Calculated properties

* tetragonal AlZnCs2As2Br [I-4m2, #119], temperature: 300: r2SCAN meta-GGA LTC in the direction of easiest heat flow at 300 K from the phonon Boltzmann equation at the r2SCAN level 1.91 W m-1 K-1, lattice contribution to the thermal conductivity at 300 K (directional average, single isotope per element, r2SCAN + BTE) 1.50 W m-1 K-1, four-phonon contribution to the total scattering rate of heat-carrying phonons at 300 K (r2SCAN) 18 %, phonon mean free path at 50% cumulative lattice thermal conductivity at 300 K (BTE, r2SCAN) 7.3 nm, lattice thermal conductivity κa at 300 K from r2SCAN BTE calculations 1.91 W m-1 K-1, κL along b at 300 K (r2SCAN, phonon BTE) 1.91 W m-1 K-1
* cubic CaBa3 [Pm-3m, #221]: DFT-LDA D(E) averaged from about 0.2 eV below to about 0.2 eV above EF 1.942 states/eV per atom, mean carrier speed at the Fermi energy 2.426 10⁵ m/s
* rhombohedral Sc8C3OS3 [R-3m, #166]: r2SCAN meta-GGA lightness in the CIE L*a*b* color space 64, a* value -5, colour coordinate b* -2, C*ab 5
* trigonal CrLaP2O8 [P-3, #147], Ge-on-P substitution, 1 of 6 replaced: WC (remark: doubtful: it includes the strain energy of another functional's geometry) substitution energy E_sub 3.9 eV
* tetragonal BeFe2YSi [I4mm, #107], double counting: fixed, bands: r2scan, kelvin: 600: r²SCAN+DMFT at 600 K with a fixed double counting relative DMFT spectral weight of the magnetic ions at the poorer gap edge (taken as 0 for no gap or a gap set by a wide band) 0.00 %
* monoclinic Ga2Ag2TeS3 [C2, #5]: HSE06 hybrid DFT calculated direct gap Eg^dir 1.95 eV
* orthorhombic C7H6BNO2 [Fdd2, #43]: r²SCAN+rVV10 electron effective mass along [010] 12 m0, electron effective mass along [100] 20 m0, electron effective mass along c 36 m0
* Li2AgSiF8 [Cmmm]: r2SCAN meta-GGA electric field gradient Vzz at Si -1.48 ×10²¹ V/m², EFG asymmetry parameter η at the Si site 0.03
* rhombohedral Ir12LaB6 [R-3m, #166]: r2SCAN meta-GGA compression modulus 289 GPa
* Mg2NiBr6 [C2/m]: r²SCAN+U+rVV10 shifted to the HSE06 gap refractive index n (λ → ∞) 1.90, high-frequency dielectric constant ε∞ 3.60, refractive index at 589 nm 1.94, Δn (long-wavelength limit) 0.044, birefringence value (Δn) at λ = 589 nm 0.051, Abbe number 28
* hexagonal InCu2Mg [P6_3/mmc, #194]: r2SCAN meta-GGA electric field gradient Vzz at Mg -0.69 ×10²¹ V/m², EFG asymmetry parameter η at the Mg site 0.00, magnitude of the Mg quadrupole coupling constant 3.32 MHz, highest ν_NQR(Mg) 0.995 MHz, electric field gradient Vzz at Cu -1.94 ×10²¹ V/m², EFG asymmetry parameter η at the Cu site 0.00
* cubic NbAg3S4 [P-43m, #215]: r²SCAN+rVV10 and r²SCAN dimensionless Fröhlich coupling strength for electrons 0.322, electron polaron binding energy 13 meV, electron-polaron mass m_pol 1.5 m0, Frohlich coupling strength for holes 0.251, stabilisation energy of the hole polaron 10 meV, polaron-renormalised hole mass 0.84 m0
* CdZrN2 [I41/amd], +1% uniaxial strain along [001]: HSE06 hybrid DFT calculated minimum direct band gap 2.639 eV, strain energy 0.416 meV/atom, uniaxial stress (+ tensile, − compressive) 1.160 GPa
* hexagonal Al2Sc [P6_3/mmc, #194]: r2SCAN meta-GGA electric field gradient Vzz at Sc -0.32 ×10²¹ V/m², EFG asymmetry parameter η at the Sc site 0.00, magnitude of the Sc quadrupole coupling constant 1.69 MHz, highest ν_NQR(Sc) 0.361 MHz
* rhombohedral GaS (gallium(II) sulfide) [R3m, #160]: the study of doping limits (r²SCAN+rVV10, against HSE06's band edges) n-type doping limit (E_CBM − EF) -0.13 eV, p-type doping limit above the VBM -0.63 eV
* orthorhombic AlCrHf [Amm2, #38]: r2SCAN meta-GGA Hf 5d partial density of states at the Fermi level per eV per Hf atom 0.94, Cr 3d partial density of states at the Fermi level per eV per Cr atom 0.58, Al 3p partial density of states at the Fermi level per eV per Al atom 0.23